Calculated properties

hexagonal lanthanum manganese iodide (La2Mn2I) in P-6m2 was studied in LAK, where its cell volume (5 atoms) equals 138.3 Å³.

Within r2SCAN, In4BiS3 in I4/mmm is found to have a cell volume of 394.0 Å³ and a number of formula units Z of 2.

Within r²SCAN+U, monoclinic nickel manganese indium oxide (NiMnIn2O6) in P21/c is found to have a volume of the unit cell (20 atoms) of 208.2 Å³.

Within r²SCAN+rVV10, trigonal lanthanum iodide (La3I7) in P-3 is found to have a unit cell volume of 845.4 Å³ and a number of formula units Z of 2.

tetragonal strontium calcium tin oxide (SrCa2SnO) in P4/mmm was studied in r2SCAN, where its volume of the unit cell equals 120.2 Å³ and its number of atoms in the cell equals 5.

ZrCo6P4 in P-6m2 was studied in SevenNet-0 (machine-learned potential), where its volume of the conventional unit cell (11 atoms) equals 126.4 Å³ and its volume per atom equals 11.49 Å³.

tetragonal strontium aluminum tantalum oxide (Sr2AlTaO6) in P4/mmm was studied in PBEsol, where its cell volume V equals 119.6 Å³ and its number of atoms in the cell equals 10.

Within LDA, rhombohedral Zn2STe in R3m is found to have a unit cell volume (hexagonal axes, 12 atoms) of 274.7 Å³.

Within PBEsol, L12 Pd3Pb is found to have a volume of the conventional unit cell of 65.85 Å³ and a number of formula units Z of 1.

Within r²SCAN+rVV10, ArNiF4 in P21/c is found to have a conventional cell volume of 182.8 Å³ and a number of formula units Z of 2.

triclinic Pd3As5Br21 in P-1 was studied in r²SCAN+rVV10, where its unit cell volume equals 1848 Å³, its number of formula units Z equals 2 and its volume per atom equals 31.86 Å³.

Within r2SCAN, NdMg2Ni in Cmcm is found to have a conventional cell volume (Z = 4) of 345.6 Å³.

Within PET-OMat-S (machine-learned potential), Zr4Ni3PdSn4 in P-43m is found to have a unit cell volume (Z = 1) of 239.2 Å³.

Within r2SCAN, tetragonal HfPO3N in P41 is found to have a unit cell volume of 233.0 Å³, a number of formula units Z of 4 and a volume per atom of 9.710 Å³.

Within r2SCAN, trigonal Ti5Mo intermetallic in P-3m1 is found to have a conventional cell volume (6 atoms) of 99.52 Å³.

triclinic C16H10ZnN4O2 in P-1 was studied in r²SCAN+D3(BJ), where its unit cell volume equals 320.9 Å³ and its number of atoms in the cell equals 33.

rhombohedral calcium tantalum nitride (CaTaN2) in R-3m was studied in r²SCAN+SOC, where its cell volume V (hexagonal axes) equals 144.1 Å³, its number of atoms in the cell equals 12 and its volume per atom equals 12.01 Å³.

Within r2SCAN, monoclinic cesium manganese oxide (CsMn4O8) in Cm is found to have a conventional cell volume (Z = 2) of 292.8 Å³ and a volume per atom of 11.26 Å³.

Within vdW-DF-C09, orthorhombic InPS4 in I222 is found to have a volume of the unit cell (12 atoms) of 291.7 Å³.

Within RPBE, rhombohedral magnesium cadmium zinc oxide (Mg2CdZn3O6) in R3 is found to have a cell volume (hexagonal axes, 36 atoms) of 482.8 Å³.

CaPb2Br6 in P-62m was studied in r2SCAN, where its unit-cell volume equals 257.5 Å³ and its number of formula units Z equals 1.

trigonal Au5Ag6In3 intermetallic in P3m1 was studied in PET-OMat-S (machine-learned potential), where its cell volume equals 269.3 Å³ and its number of formula units Z equals 1.

orthorhombic indium aluminum arsenide (InAl2As3) in Imm2 was studied in PET-OMat-S (machine-learned potential), where its unit-cell volume equals 304.1 Å³, its number of atoms in the cell equals 12 and its volume per atom equals 25.35 Å³.

LiRu2B2 in P4/mbm was studied in MACE-MPA-0 (machine-learned potential), where its unit cell volume (10 atoms) equals 94.17 Å³.